DFT results

Formula, Symmetry, Method, Result
Ta2Pd3S8, Pbam, DFT (r2SCAN), Ta-site V_zz -18.4 ×10²¹ V/m²; electric field gradient asymmetry η at the tantalum nucleus 0.37; Ta quadrupolar coupling magnitude 1410 MHz; frequency of the uppermost Ta NQR line 298 MHz
MgFeNpO6, P-31c, r2SCAN+U, Mg-site V_zz 0.46 ×10²¹ V/m²; electric field gradient asymmetry η at the magnesium nucleus 0.01; Mg quadrupolar coupling magnitude 2.22 MHz; frequency of the uppermost Mg NQR line 0.665 MHz; Fe-site V_zz 0.27 ×10²¹ V/m²; electric field gradient asymmetry η at the iron nucleus 0.04
Pd2PtIn, Pmmn, DFT (r2SCAN), Pd-site V_zz 2.00 ×10²¹ V/m²; electric field gradient asymmetry η at the palladium nucleus 0.73; Pd quadrupolar coupling magnitude 31.9 MHz; frequency of the uppermost Pd NQR line 8.82 MHz; In-site V_zz -1.43 ×10²¹ V/m²; electric field gradient asymmetry η at the indium nucleus 0.44
Ce7BBr12, R-3, r2SCAN+U, B-site V_zz 0.018 ×10²¹ V/m²; electric field gradient asymmetry η at the boron nucleus 0.12; B quadrupolar coupling magnitude 0.018 MHz; frequency of the uppermost B NQR line 0.009 MHz
KPaGeO5, C2/c, DFT (r2SCAN), K-site V_zz 2.92 ×10²¹ V/m²; electric field gradient asymmetry η at the potassium nucleus 0.84; K quadrupolar coupling magnitude 4.25 MHz; frequency of the uppermost K NQR line 2.37 MHz; Pa-site V_zz 37.9 ×10²¹ V/m²; electric field gradient asymmetry η at the protactinium nucleus 0.32
RbLuMgTe3, P21/m, r2SCAN+rVV10, Rb-site V_zz -1.05 ×10²¹ V/m²; electric field gradient asymmetry η at the rubidium nucleus 0.42; Rb quadrupolar coupling magnitude 3.39 MHz; frequency of the uppermost Rb NQR line 1.74 MHz; Lu-site V_zz 5.61 ×10²¹ V/m²; electric field gradient asymmetry η at the lutetium nucleus 0.24
CsKTeO3, P-3m1, DFT (r2SCAN), Cs-site V_zz 2.27 ×10²¹ V/m²; electric field gradient asymmetry η at the cesium nucleus 0.00; Cs quadrupolar coupling magnitude 0.188 MHz; frequency of the uppermost Cs NQR line 0.040 MHz; Te-site V_zz -38.1 ×10²¹ V/m²; electric field gradient asymmetry η at the tellurium nucleus 0.00
SnGeAsP, P3m1, r2SCAN+rVV10, Sn-site V_zz -0.60 ×10²¹ V/m²; electric field gradient asymmetry η at the tin nucleus 0.00; Ge-site V_zz -4.33 ×10²¹ V/m²; electric field gradient asymmetry η at the germanium nucleus 0.00; Ge quadrupolar coupling magnitude 20.5 MHz; frequency of the uppermost Ge NQR line 3.42 MHz